Computed values

The (11-20) surface of La3WO6Cl3 [P63/m] was studied in r2SCAN, where its E_surf equals 0.6 J m⁻². A (112̄0)-oriented surface of Au2 La1 Mg1 Zn2 [P3̄m1, #164] (thickness t = 6.7 Å) was studied in vdW-DF3-opt1 (remark: doubtful: it includes the strain energy of another functional's geometry), where its E_surf equals 1.2 J m⁻². Within r2SCAN, a (1 1 1)-oriented surface of Ag2 Na1 [Fd3̄m, #227] (half a layer of Ag termination above Na) is found to have an E_surf of 0.7 J m⁻². Within r2SCAN, a (2 0 1)-oriented surface of Cu7 Li2 Te12 V3 [Cmm2, #35] (remark: may be polar) is found to have an E_surf of 0.3 J m⁻². Within r2SCAN+rVV10, a (1 1 4)-oriented surface of In5 Sb1 Te4 [I4/mmm, #139] is found to have an E_surf of 0.5 J m⁻². A (0 0 1)-oriented surface of Au2 Ga2 Se1 Te3 [C2, #5] was studied in r2SCAN, where its E_surf equals 0.2 J m⁻². A (0 1 0)-oriented surface of S1 Sc1 Se1 Te2 Y1 [P1, #1] was studied in r2SCAN, where its E_surf equals 0.2 J m⁻². Within r2SCAN, a (303̄2)-oriented surface of Ge1 O6 Pb2 [P321, #150] is found to have an E_surf of 1.0 J m⁻². Within r2SCAN, a (2 4 1̄)-oriented surface of Si10 Ta2 W3 [C2/m, #12] is found to have an E_surf of 2.2 J m⁻². Within r2SCAN+rVV10, a (0001)-oriented surface of Cu1 P1 S1 [P6₁, #169] (remark: may be polar) is found to have an E_surf of 0.7 J m⁻². A (1 1 1)-oriented surface of In2 Sn1 Y1 [P4/mmm, #123] was studied in r2SCAN+rVV10, where its E_surf equals 0.7 J m⁻². Within r2SCAN, a (1 0 1̄)-oriented surface of Ba2 Pd9 Sb3 [C2/c, #15] is found to have an E_surf of 0.8 J m⁻². Within r2SCAN, the (112) surface of NbNiGe [Pnma] (no spin) is found to have an E_surf of 2.0 J m⁻². Within r2SCAN, a (1 0 1̄)-oriented surface of Ag3 In2 Mn1 [Pm, #6] is found to have an E_surf of 0.8 J m⁻². Within r2SCAN+U, a (0001)-oriented surface of hematite (ferric oxide) (Fe termination above 3 O) is found to have an E_surf of 1.4 J m⁻². In the lab, Fe2O3 (haematite, R-3c) shows a mean surface energy of 1.357 J/m² (surface free energy in vacuo). Within r2SCAN, a (1 0 0)-oriented surface of Ca1 La2 Te4 [I4̄2d, #122] is found to have an E_surf of 0.5 J m⁻². The (01-12) surface of calcite-type FeBO3 [R-3c] (ending in half a plane of BO over O) was studied in r2SCAN+U, where its E_surf equals 1.1 J m⁻². Within PBEsol, a (0 1 0)-oriented surface of Fe3 Ni1 Pt2 [C2/m, #12] (thickness t = 7.9 Å) is found to have an E_surf of 2.4 J m⁻². Within r2SCAN, a (0 0 1)-oriented surface of Al1 Ge1 Si4 Y3 [I4₁md, #109] is found to have an E_surf of 0.6 J m⁻². Within r2SCAN+SOC, a (101̄0)-oriented surface of Al3 Ge2 Hf3 Pt1 [P6̄2m, #189] (thickness t = 17.6 Å) (remark: doubtful: it includes the strain energy of another functional's geometry) is found to have an E_surf of 1.3 J m⁻². Within r2SCAN, a (1 1 0)-oriented surface of mercurous tungstate [P2₁/c, #14] is found to have an E_surf of 0.3 J m⁻². A (1 0 0)-oriented surface of Mn1 Ni3 [I4/mmm, #139] (thickness t = 5.2 Å) was studied in r2SCAN (remark: not the ground state; doubtful: it includes the strain energy of another functional's geometry), where its E_surf equals 2.2 J m⁻². Within r2SCAN, the (110) surface of Sr2CeO4 [Pbam] (ending in Sr over O) is found to have an E_surf of 1.1 J m⁻². A (112̄2)-oriented surface of O1 Sb6 Se2 Sn9 [P31m, #157] was studied in r2SCAN, where its E_surf equals 0.3 J m⁻².